At the r2SCAN+rVV10 level, the (11-20) surface plane of Rb3SbTe3Se (R3m) shows a surface energy of 0.26 J/m2. At the r2SCAN+rVV10 level, the (40-3) surface of Ge3SbTe6 (P21/m) shows a surface energy of 0.30 J/m2. At the r2SCAN level, the (010) surface plane of Ba3Sb2O (Pbam) shows a surface energy of 0.47 J/m2. At the r2SCAN level, the (112) surface plane of stannite-type Ag2ZnSnS4 shows a surface energy of 0.49 J/m2. At the r2SCAN level, the (110) surface plane of CaMg7Ga16Si8As32 (I-42m) shows a surface energy of 0.68 J/m2. At the r2SCAN level, the (10-11) surface plane of Zr27AsTe26 (P-6m2) shows a surface energy of 1.08 J/m2. At the r2SCAN+rVV10 level, the (12-35) surface plane of Sr5ZrTi4O15 (R-3m) shows a surface energy of 1.66 J/m2. At the r2SCAN level, the (10-10) surface plane of D019 Ti3In (P63/mmc) shows a surface energy of 1.80 J/m2. According to HSE06, the (100) surface plane of In2AlPAs2 (I-4m2) (t_film = 8.3 Å) has a surface energy of 0.65 J/m2. According to r2SCAN+rVV10, the (001) surface plane of Pr3NiTe (P21/m) (spin-paired calculation) has a surface energy of 0.87 J/m2. At the r2SCAN+U level, the (011) surface of MnSiO3 (P21/c) shows a surface energy of 1.11 J/m2. According to r2SCAN+rVV10, the (001) surface of PBrCl4 (P4/nmm) has a surface energy of 0.18 J/m2. At the PET-MAD-S 1.6 (machine-learned potential) level, the (11-20) surface plane of Zr2Se (P63/mmc) (t_film = 3.5 Å) shows a surface energy of 1.47 J/m2. At the r2SCAN level, the (010) surface of DyTaO4 (C2/c) shows a surface energy of 0.83 J/m2. At the r2SCAN level, the (110) surface plane of Y2Ti2O7 (C2/m) (outermost layer O, subsurface O and Y) shows a surface energy of 1.14 J/m2. At the r2SCAN+rVV10 level, the (111) surface of SnC6P2H18Cl4 (P21/c) shows a surface energy of 0.16 J/m2. At the HSE06 level, the (001) surface plane of Mg4Co (C2/c) (t_film = 11.7 Å) (remark: doubtful: it includes the strain energy of another functional's geometry) shows a surface energy of 0.88 J/m2. According to r2SCAN, the (111) surface plane of Cu3Sn (Pm-3m) (outermost layer Cu3Sn, subsurface Cu3Sn) has a surface energy of 0.78 J/m2. According to r2SCAN+rVV10, the (10-13) surface plane of NdAgSn (P63mc) has a surface energy of 1.28 J/m2. At the r2SCAN level, the (10-12) surface of FeCo3Ni3B3 (P63mc) shows a surface energy of 2.48 J/m2. At the r2SCAN level, the (210) surface plane of SnV4S8 (F-43m) (outermost layer S, subsurface S (out of 3 S), V, 2 S (out of 3 S), V and Sn) shows a surface energy of 0.43 J/m2. According to LDA, the (11-20) surface plane of CaSn2Te3 (P-3m1) (t_film = 4.5 Å) (remark: doubtful: it includes the strain energy of another functional's geometry) has a surface energy of 0.35 J/m2. At the PET-OMAD-S+D3(BJ) (machine-learned potential) level, the (100) surface plane of RbCa2Cl5 (Immm) (t_film = 4.2 Å) shows a surface energy of 0.35 J/m2. According to r2SCAN, the (011) surface plane of Cs2ZnZrSe4 (Fddd) has a surface energy of 0.13 J/m2. At the r2SCAN+rVV10 level, the (201) surface plane of ordered Sn0.5Si0.5I4 (P213) shows a surface energy of 0.13 J/m2. At the r2SCAN level, the (010) surface plane of Zn3SeS2 (Imm2) shows a surface energy of 0.48 J/m2. According to r2SCAN, the (11-22) surface plane of Ti5Ga3B (P63/mcm) has a surface energy of 2.07 J/m2. At the r2SCAN level, the (102) surface of Ba2SrO3 (Fddd) (ending in half a plane of Ba2O2 over BaSrO2) shows a surface energy of 0.61 J/m2. At the r2SCAN level, the (101) surface plane of Mg2PN3 (Cc) (remark: may be polar) shows a surface energy of 2.13 J/m2. At the r2SCAN level, the (100) surface plane of ThRh4B4 (P42/nmc) (outermost layer half a plane of Rh, subsurface B) shows a surface energy of 2.20 J/m2. At the r2SCAN level, the (120) surface of InAlO3 (Pnma) shows a surface energy of 1.58 J/m2. At the r2SCAN level, the (120) surface plane of Ti3Si (P42/n) shows a surface energy of 2.04 J/m2.